Simulation summary

formula  symmetry  functional  optical absorption per unit volume of a small spherical particle in water between 400 and 700 nm [μm²/μm³]  optical absorption per unit volume of a small spherical particle in water between 700 and 1350 nm [μm²/μm³]
Zn2Cu4Sc3  C2/m, No. 12  r2SCAN  25  5.3
La4Ni2Zn3  P2/m  r2SCAN  19  5.3
TlCu3S3  Pm-3n  r2SCAN  7.4  21
Zn5RhZr6  Immm, No. 71  r2SCAN  15  4.9
RuYB2  Pnma, No. 62  r2SCAN  13  4.5
GaZnPdNi  F-43m, No. 216  r2SCAN  25  6.4
AlGd2Ge2  C2/c, No. 15  r2SCAN  12  5.1
Ir2NiMg  Cm, No. 8  r2SCAN  13  3.7
In3ZnRhLa  Pmma, No. 51  r2SCAN  15  3.6
Sc2In2S  R-3m  r2SCAN  20  6.0
CuCaBaSi3  Fmmm, No. 69  r2SCAN  11  5.4
Pt2ThLu  Amm2, No. 38  r2SCAN  17  6.6
InTi3  Pm-3n, No. 223  r2SCAN  17  4.5
Sn3NbHf4  I4/mcm, No. 140  r2SCAN  12  6.4
NbPt6Sn  P4/mmm  r2SCAN  8.3  3.0
YZnGa2  Cmcm  r2SCAN  11  4.5